1. Cd1 Nb1 Ni2 (P4/mmm), at the lattice parameters of CdNbPt₂: SevenNet-0 (machine-learned potential) wavenumber of the lowest-lying optical phonon at the Brillouin zone centre (negative if imaginary) 43.85 1/cm
2. Ag2 O4 Si1 Zn1 (Pc), uniaxial [001] strain of -1%: r2SCAN wavenumber of the lowest-lying optical phonon at the Brillouin zone centre (negative if imaginary) 39.52 1/cm
3. NaLi2BiBr6 (R3): PBEsol wavenumber of the lowest-lying optical phonon at the Brillouin zone centre (negative if imaginary) 50.44 1/cm, one-third of the trace of the high-frequency dielectric tensor 4.120, mean long-wavelength refractive index 2.030, extraordinary minus ordinary refractive index -0.042
4. L12 VPt₃, uniaxial [001] strain of +1.5%: MEAM (force field) wavenumber of the lowest-lying optical phonon at the Brillouin zone centre (negative if imaginary) 121.1 1/cm
5. Cu2Bi2O2SSe (P4mm): PBEsol+D3(BJ) wavenumber of the lowest-lying optical phonon at the Brillouin zone centre (negative if imaginary) 64.26 1/cm
6. Ag1 Cu1 (P-3m1): optPBE-vdW wavenumber of the lowest-lying optical phonon at the Brillouin zone centre (negative if imaginary) 48.33 1/cm
7. Zr2Ti2B3 (C2/m): PET-OMat-S (machine-learned potential) wavenumber of the lowest-lying optical phonon at the Brillouin zone centre (negative if imaginary) 146.5 1/cm
8. TaMo3 (Immm): PBEsol wavenumber of the lowest-lying optical phonon at the Brillouin zone centre (negative if imaginary) 165.7 1/cm
9. Ga7PAs4Sb2 (R3m): r2SCAN wavenumber of the lowest-lying optical phonon at the Brillouin zone centre (negative if imaginary) 32.08 1/cm, direction-averaged lattice contribution to the thermal conductivity at 300 K 20.91 W/(m·K), in-plane (⊥ c) lattice thermal conductivity at 300 K 23.91 W/(m·K), c-axis lattice thermal conductivity at 300 K 14.90 W/(m·K), orientation-averaged phonon thermal conductivity at 300 K for isotopically pure material 21.37 W/(m·K)
10. As4 Ir4 Se3 Te1 (R3): PBEsol wavenumber of the lowest-lying optical phonon at the Brillouin zone centre (negative if imaginary) 109.6 1/cm
11. Ga4 S2 Se3 (C2/m): r2SCAN wavenumber of the lowest-lying optical phonon at the Brillouin zone centre (negative if imaginary) 54.43 1/cm
12. C1 Ge9 (R3m): r2SCAN wavenumber of the lowest-lying optical phonon at the Brillouin zone centre (negative if imaginary) 51.16 1/cm
13. AuIn2 (Fm-3m), -0.5% biaxial strain in the (110) plane: HSE06 wavenumber of the lowest-lying optical phonon at the Brillouin zone centre (negative if imaginary) 113.0 1/cm
14. AuPt2Zn (I-4m2), -2% biaxial strain in the (001) plane: PBEsol wavenumber of the lowest-lying optical phonon at the Brillouin zone centre (negative if imaginary) 89.24 1/cm
15. Sn3Ge2S10 (P-3m1), -0.8% biaxial strain in the (0001) plane: r²SCAN+rVV10 wavenumber of the lowest-lying optical phonon at the Brillouin zone centre (negative if imaginary) 15.70 1/cm
16. Pb2 Se2 Sn1 Te1 (P-3m1), biaxially strained by +3% in the (10-10) plane: SevenNet-0 (machine-learned potential) wavenumber of the lowest-lying optical phonon at the Brillouin zone centre (negative if imaginary) -52.42 1/cm
17. Mg6Ga2N (Fm-3m): PET-OMat-S (machine-learned potential) wavenumber of the lowest-lying optical phonon at the Brillouin zone centre (negative if imaginary) 77.64 1/cm
18. Au2 C1 (P6₃/mmc), at the lattice parameters of Au₂B: PET-OMat-S (machine-learned potential) wavenumber of the lowest-lying optical phonon at the Brillouin zone centre (negative if imaginary) -36.72 1/cm
19. YScCu2Ga2 (P-3m1), at 6 GPa: r2SCAN wavenumber of the lowest-lying optical phonon at the Brillouin zone centre (negative if imaginary) 94.15 1/cm
20. Cd1 Hg3 Te5 Zn1 (Imm2), P = 2 GPa: r2SCAN wavenumber of the lowest-lying optical phonon at the Brillouin zone centre (negative if imaginary) 10.46 1/cm
21. Al1 Ga1 In2 S4 (C2): PBEsol wavenumber of the lowest-lying optical phonon at the Brillouin zone centre (negative if imaginary) 28.71 1/cm, one-third of the trace of the high-frequency dielectric tensor 7.631, mean long-wavelength refractive index 2.762
22. Al1 Zn1 Zr1 (I4mm): PBEsol wavenumber of the lowest-lying optical phonon at the Brillouin zone centre (negative if imaginary) 146.4 1/cm
23. B1 caesium fluoride, biaxially strained by +2.25% in the (001) plane: PBEsol wavenumber of the lowest-lying optical phonon at the Brillouin zone centre (negative if imaginary) 87.56 1/cm
24. ZnO (zinc monoxide) (F-43m), uniaxial [110] strain of -1.6%: r2SCAN wavenumber of the lowest-lying optical phonon at the Brillouin zone centre (negative if imaginary) 387.9 1/cm
25. ordered GaP₀.₂As₀.₈ (I-4m2): r2SCAN wavenumber of the lowest-lying optical phonon at the Brillouin zone centre (negative if imaginary) 65.00 1/cm
26. In2 Sb1 Te1 (P4/mmm): r2SCAN wavenumber of the lowest-lying optical phonon at the Brillouin zone centre (negative if imaginary) 30.43 1/cm, phonon-limited basal-plane resistivity at 300 K 22.65 μΩ·cm, phonon-limited resistivity along the c axis at 300 K 19.51 μΩ·cm, λ 0.615, electron mean free path at 300 K 8.838 nm
27. Ag1 Lu2 Pd1 (P4/mmm), at the lattice parameters of Y₂PdAg: HSE06 wavenumber of the lowest-lying optical phonon at the Brillouin zone centre (negative if imaginary) 59.74 1/cm
28. As1 Cu3 Mg2 (R-3m): HSE06 wavenumber of the lowest-lying optical phonon at the Brillouin zone centre (negative if imaginary) 79.86 1/cm
29. N4 Nb2 Ru1 Ti1 (P-3m1): PBEsol wavenumber of the lowest-lying optical phonon at the Brillouin zone centre (negative if imaginary) 124.8 1/cm, phonon-limited basal-plane resistivity at 300 K 68.99 μΩ·cm, phonon-limited resistivity along the c axis at 300 K 316.5 μΩ·cm, λ 1.007, electron mean free path at 300 K 1.600 nm
30. Ge5 P6 Sn1 (Cm), P = 1.5 GPa: r²SCAN+D3(BJ) wavenumber of the lowest-lying optical phonon at the Brillouin zone centre (negative if imaginary) 69.52 1/cm
31. MAX-phase Zr₂InN, biaxially strained by +1% in the (11-20) plane: PBEsol wavenumber of the lowest-lying optical phonon at the Brillouin zone centre (negative if imaginary) 63.57 1/cm
32. Au2 O2 Sr1 (I4₁/amd): HSE06 wavenumber of the lowest-lying optical phonon at the Brillouin zone centre (negative if imaginary) -118.1 1/cm